Computed values

La4Rh7P6 (space group Im-3m, No. 229) by DFT-r2SCAN -> Im ε_inter at ħω = 3 eV 13, Im ε_inter at ħω = 5 eV 9.6
Mg4AgAu5 (space group P4/mmm, No. 123) by DFT-r2SCAN -> Im ε_inter at ħω = 0.5 eV 72, Im ε_inter at ħω = 0.75 eV 33, Im ε_inter at ħω = 1 eV 27, Im ε_inter at ħω = 1.25 eV 30, Im ε_inter at ħω = 1.5 eV 27, Im ε_inter at ħω = 2 eV 10
Ca2Mg3Au2In (space group Cm) by DFT-r2SCAN -> Im ε_inter at ħω = 0.5 eV 84, Im ε_inter at ħω = 0.75 eV 49, Im ε_inter at ħω = 1 eV 37, Im ε_inter at ħω = 1.25 eV 23, Im ε_inter at ħω = 1.5 eV 16, Im ε_inter at ħω = 2 eV 17
ErNiSi2 (space group Cmcm, No. 63) by DFT-r2SCAN -> Im ε_inter at ħω = 3 eV 14, Im ε_inter at ħω = 5 eV 9.6
Zr7In (space group Fm-3m, No. 225) by DFT-r2SCAN -> Im ε_inter at ħω = 3 eV 15, Im ε_inter at ħω = 5 eV 6.7
Ba2MgPt4Zn3 (space group P-4m2, No. 115) by DFT-r2SCAN -> Im ε_inter at ħω = 3 eV 12, Im ε_inter at ħω = 5 eV 4.5
NiCu6Au5 (space group Cmmm, No. 65) by DFT-r2SCAN -> Im ε_inter at ħω = 0.5 eV 33, Im ε_inter at ħω = 0.75 eV 48, Im ε_inter at ħω = 1 eV 41, Im ε_inter at ħω = 1.25 eV 25, Im ε_inter at ħω = 1.5 eV 16, Im ε_inter at ħω = 2 eV 11
Y3Pd12Ga (space group P4/mmm, No. 123) by DFT-r2SCAN -> Im ε_inter at ħω = 3 eV 20, Im ε_inter at ħω = 5 eV 9.1
Nb4AuSnB2 (space group P-6m2, No. 187) by DFT-r2SCAN -> Im ε_inter at ħω = 3 eV 20, Im ε_inter at ħω = 5 eV 13
Ta2VIr (space group P4_2/mmc, No. 131) by DFT-r2SCAN -> Im ε_inter at ħω = 3 eV 18, Im ε_inter at ħω = 5 eV 9.1
SrZr2Pt2 (space group I4/mmm, No. 139) by DFT-r2SCAN -> Im ε_inter at ħω = 0.5 eV 36, Im ε_inter at ħω = 0.75 eV 40, Im ε_inter at ħω = 1 eV 27, Im ε_inter at ħω = 1.25 eV 19, Im ε_inter at ħω = 1.5 eV 17, Im ε_inter at ħω = 2 eV 13
Hf2N (space group Pnnm, No. 58) by DFT-r2SCAN -> Im ε_inter at ħω = 0.5 eV 17, Im ε_inter at ħω = 0.75 eV 22, Im ε_inter at ħω = 1 eV 25, Im ε_inter at ħω = 1.25 eV 22, Im ε_inter at ħω = 1.5 eV 19, Im ε_inter at ħω = 2 eV 14
SrMgAgAu2 (space group I-4m2, No. 119) by DFT-r2SCAN -> Im ε_inter at ħω = 0.5 eV 84, Im ε_inter at ħω = 0.75 eV 57, Im ε_inter at ħω = 1 eV 25, Im ε_inter at ħω = 1.25 eV 14, Im ε_inter at ħω = 1.5 eV 11, Im ε_inter at ħω = 2 eV 9.1
La2Ni4AlP3 (space group P-4m2, No. 115) by DFT-r2SCAN -> Im ε_inter at ħω = 3 eV 11, Im ε_inter at ħω = 5 eV 9.5
Cu3Ru4O12 (space group Im-3, No. 204) by r2SCAN+U -> Im ε_inter at ħω = 0.5 eV 5.6, Im ε_inter at ħω = 0.75 eV 4.4, Im ε_inter at ħω = 1 eV 1.7, Im ε_inter at ħω = 1.25 eV 1.6, Im ε_inter at ħω = 1.5 eV 5.5, Im ε_inter at ħω = 2 eV 7.1
Ag4Au3Ge (space group Immm, No. 71) by DFT-r2SCAN -> Im ε_inter at ħω = 3 eV 8.8, Im ε_inter at ħω = 5 eV 4.9